First-principles data

ScLuF6 [P2/m] by DFT (PBE) => unit cell volume (8 atoms) 106.3 Å³
LiBF4 [F222] by DFT (r2SCAN) => conventional cell volume 1184 Å³, number of formula units Z 12, volume per atom 16.45 Å³
HfSn [Pm-3m] by WC => unit cell volume (Z = 1) 43.52 Å³
ordered Mg0.5Zn0.5Te [Pmn2_1] by DFT (PBEsol) => volume of the conventional unit cell (8 atoms) 244.4 Å³